DFT results

Formula; Symmetry; Case; Method; Remark; Result
ScMgPtAg; F-43m; -; r2SCAN; -; "ħω_p 6.09 eV; Fermi-surface rms average of vF 6.82 ×10⁵ m/s; interconnect figure of merit ρλ 9.38 ×10⁻¹⁶ Ω m²"
V5Mo; C2/m; (110) face, slab thickness = 11.0 Å; HSE06; doubtful: it includes the strain energy of another functional's geometry; surface energy γ 2.97 J/m^2
Cu2NpBr6; P21/c; -; HSE06; -; calculated bandgap energy 2.31 eV
Ti2NiPt2CuAl2; P-4m2; -; r2SCAN; -; "Cu 3d orbital occupancy per atom 9.7; DOS-weighted average of E − EF over occupied Cu 3d states -3.45 eV; Al 3p orbital occupancy per atom 2.6; DOS-weighted average of E − EF over occupied Al 3p states -3.93 eV"
CeFe4Sb12; Im-3; -; r2SCAN; -; "EFG tensor eigenvalue Vzz for Fe 4.49 ×10²¹ V/m²; asymmetry parameter of the electric field gradient at Fe 0.12; EFG tensor eigenvalue Vzz for Sb -21.6 ×10²¹ V/m²; asymmetry parameter of the electric field gradient at Sb 0.32; absolute value of the nuclear quadrupole coupling constant of antimony 283 MHz; highest zero-field quadrupole resonance frequency of the Sb nuclei 83.4 MHz"
monoclinic hafnium dioxide; -; nitrogen–fluorine complex (NO–FO); r2SCAN; -; lowest energy found at a separation of 4.81 Å relative to the nearest-neighbor pair (charge state 0) 0.21 eV
VMnAl; I4mm; -; PBEsol+DMFT; -; "largest screened d-shell local moment in the paramagnetic phase 0.281 μ_B; largest instantaneous d-shell magnetic moment 1.899 μ_B; ratio of the quasiparticle effective mass to the band mass 1.358"
Ca8SnGeP2; I4/mmm; -; LDA; -; V/N 28.3 Å³/atom
SrBiFeTiO6; R3; T = 300 K; r2SCAN+U; -; "phonon thermal conductivity along the a axis 2.8 W/(m·K); lattice thermal conductivity along the b axis 2.8 W/(m·K); phonon thermal conductivity parallel to c 2.9 W/(m·K)"
C10H10Cl4I2N2O2U; C2/m; -; r2SCAN+rVV10; -; "absolute value of the nuclear quadrupole coupling constant of iodine 2002 MHz; highest zero-field quadrupole resonance frequency of the I nuclei 597 MHz"
CaPtIrO6; P-31c; -; r2SCAN; -; "root-mean-square displacement of oxygen along the c axis at 298 K 0.097 Å; 298 K rms displacement ⟨u_⊥c²⟩^(1/2) of oxygen atoms 0.082 Å"
C16H14CoN8; P2_1/c; -; r2SCAN+rVV10; -; calculated bandgap energy 1.29 eV
CsBiTe2; R3m; -; r2SCAN; doubtful; reciprocal of the direction-averaged inverse hole effective mass 1.864 mₑ
wurtz-stannite Cu2ZnSiS4(010)/anti-Ruddlesden-Popper Ca4P2O(110) interface; -; -; r2SCAN+rVV10 with HSE06 band edges; -; "VBM of the film relative to the substrate -1.62 eV; CBM of the film relative to the substrate -0.958 eV"
Ag3AsO4 (silver orthoarsenate); P-43n; free holes; HSE06 + spin-orbit coupling; -; "thermopower at 900 K for a doping level of 1e+18 cm⁻³ 730 uV/K; thermopower at 900 K for a doping level of 1e+19 cm⁻³ 592 uV/K; thermopower at 900 K for a doping level of 1e+20 cm⁻³ 394 uV/K; thermopower at 900 K for a doping level of 1e+21 cm⁻³ 199 uV/K"
Hf3Zn2Ga2; Immm; -; r2SCAN; -; "Hf 5d orbital occupancy per atom 3.3; DOS-weighted average of E − EF over occupied Hf 5d states -1.93 eV; Zn 3d orbital occupancy per atom 9.9; DOS-weighted average of E − EF over occupied Zn 3d states -7.57 eV; Ga 4s orbital occupancy per atom 1.2; DOS-weighted average of E − EF over occupied Ga 4s states -7.09 eV"
B8O; P2_1/m; -; r2SCAN; -; "me* (DOS) 3.4 mₑ; conduction-band effective DOS at room temperature 1.6e+20 cm⁻³; E_CB2 − E_CB1 0.00 eV; hole effective mass 0.86 mₑ; mdh* 2.6 mₑ; effective density of states in the valence band at room temperature 1e+20 cm⁻³"
La2ScAlO6; P2_1/c; T = 300 K; r2SCAN; -; "lattice contribution to the thermal conductivity along a within one grain of size 100 nm 3.6 W/(m·K); lattice thermal conductivity along the b axis within a single 100 nm grain 3.5 W/(m·K); single-grain lattice thermal conductivity κl (c axis, 100 nm grain) 3.2 W/(m·K)"
SmFe4Al8; I4/mmm; -; r2SCAN; -; "TDDFT absorption depth at 30.4 nm 42.1 nm; TDDFT absorption depth at 58.4 nm 29.9 nm; 30.4 nm reflectivity calculated with time-dependent DFT 0.43 %; 58.4 nm reflectivity calculated with time-dependent DFT 4.07 %"
BaSrCaSeO6; F-43m; electrons as charge carriers; r2SCAN + spin-orbit coupling; -; "(PF/τ)_max (300 K) 7.8 ×10¹⁰ W/(m K² s); (PF/τ)_max (600 K) 23 ×10¹⁰ W/(m K² s); (PF/τ)_max (900 K) 37 ×10¹⁰ W/(m K² s)"
MoPd12Zn3; P4/mmm; -; r2SCAN; -; "ε″ (interband, 0.5 eV) 110; ε″ (interband, 0.75 eV) 90; ε″ (interband, 1 eV) 53; ε″ (interband, 1.25 eV) 41; ε″ (interband, 1.5 eV) 44; ε″ (interband, 2 eV) 20"
HgZnS2; Cm; Zn on Hg's site, site 2a at 0 0 0, in the growth that favours it most; r2SCAN with HSE06 band edges; -; midgap formation energy -0.03 eV
Co3InSnS2; R-3m; (01-15) surface, ending in CoSn over S and, on the other side, ending in S over Co2In; r2SCAN; -; "mean surface energy γ 1.05 J/m^2; mean direction-averaged surface stress (tensile positive) 0.7 N/m"
PtTl; P6/mmm; -; r2SCAN; -; ΔEf -0.17 eV/atom